formula; symmetry; case; method; remark; result
In2Te2S; C2/m; n-type conduction; r2SCAN + SOC; -; "absolute Seebeck coefficient S(T = 600 K) at doping level N = 1e+18 cm⁻³ -561 μV/K; absolute Seebeck coefficient S(T = 600 K) at doping level N = 1e+19 cm⁻³ -365 μV/K; absolute Seebeck coefficient S(T = 600 K) at doping level N = 1e+20 cm⁻³ -188 μV/K; absolute Seebeck coefficient S(T = 600 K) at doping level N = 1e+21 cm⁻³ -75 μV/K"
Li2C6H4O8S2·2H2O; P-1; p-type transport; r2SCAN + SOC; The holes are so heavy that they may hop rather than move in bands, which the calculation assumes; "absolute Seebeck coefficient S(T = 600 K) at doping level N = 1e+18 cm⁻³ 761 μV/K; absolute Seebeck coefficient S(T = 600 K) at doping level N = 1e+19 cm⁻³ 562 μV/K; absolute Seebeck coefficient S(T = 600 K) at doping level N = 1e+20 cm⁻³ 363 μV/K; absolute Seebeck coefficient S(T = 600 K) at doping level N = 1e+21 cm⁻³ 156 μV/K"
Sb3AsTe6; P2_1/m; n-type conduction; r2SCAN + SOC; The undoped crystal's own electrons and holes change the coefficient by 10 μV/K or more up to 10¹⁸ per cm³ at 300 K, up to 10¹⁹ at 600 K and up to 10²⁰ at 900 K, and the second set's often at heavier doping and lower temperature too. Those values hang on the gap, and on giving electrons and holes the same relaxation time. r2SCAN usually makes a gap too narrow. HSE06 gives these bands a gap of 0.28 eV; "absolute Seebeck coefficient S(T = 600 K) at doping level N = 1e+18 cm⁻³ -109 μV/K; absolute Seebeck coefficient S(T = 600 K) at doping level N = 1e+19 cm⁻³ -131 μV/K; absolute Seebeck coefficient S(T = 600 K) at doping level N = 1e+20 cm⁻³ -116 μV/K; absolute Seebeck coefficient S(T = 600 K) at doping level N = 1e+21 cm⁻³ -40 μV/K"
jervisite (NaScSi2O6); -; n-type conduction; r2SCAN + SOC; The electrons are so heavy that they may hop rather than move in bands, which the calculation assumes; "absolute Seebeck coefficient S(T = 600 K) at doping level N = 1e+18 cm⁻³ -825 μV/K; absolute Seebeck coefficient S(T = 600 K) at doping level N = 1e+19 cm⁻³ -627 μV/K; absolute Seebeck coefficient S(T = 600 K) at doping level N = 1e+20 cm⁻³ -428 μV/K; absolute Seebeck coefficient S(T = 600 K) at doping level N = 1e+21 cm⁻³ -230 μV/K"
SrCaTi2O6; Pmc21; electrons; r2SCAN + SOC; -; "absolute Seebeck coefficient S(T = 600 K) at doping level N = 1e+18 cm⁻³ -728 μV/K; absolute Seebeck coefficient S(T = 600 K) at doping level N = 1e+19 cm⁻³ -530 μV/K; absolute Seebeck coefficient S(T = 600 K) at doping level N = 1e+20 cm⁻³ -339 μV/K; absolute Seebeck coefficient S(T = 600 K) at doping level N = 1e+21 cm⁻³ -167 μV/K"
Hg2P2O7·2H2O; P-1; n-type conduction; HSE06 + SOC; -; "absolute Seebeck coefficient S(T = 600 K) at doping level N = 1e+18 cm⁻³ -497 μV/K; absolute Seebeck coefficient S(T = 600 K) at doping level N = 1e+19 cm⁻³ -302 μV/K; absolute Seebeck coefficient S(T = 600 K) at doping level N = 1e+20 cm⁻³ -127 μV/K"
SrAgAsO4; Cmcm; n-type conduction; HSE06 + SOC; -; "absolute Seebeck coefficient S(T = 600 K) at doping level N = 1e+18 cm⁻³ -462 μV/K; absolute Seebeck coefficient S(T = 600 K) at doping level N = 1e+19 cm⁻³ -268 μV/K; absolute Seebeck coefficient S(T = 600 K) at doping level N = 1e+20 cm⁻³ -102 μV/K"
Te4O9; R-3; n-type conduction; HSE06 + SOC; -; "absolute Seebeck coefficient S(T = 600 K) at doping level N = 1e+18 cm⁻³ -598 μV/K; absolute Seebeck coefficient S(T = 600 K) at doping level N = 1e+19 cm⁻³ -400 μV/K; absolute Seebeck coefficient S(T = 600 K) at doping level N = 1e+20 cm⁻³ -210 μV/K; absolute Seebeck coefficient S(T = 600 K) at doping level N = 1e+21 cm⁻³ -61 μV/K"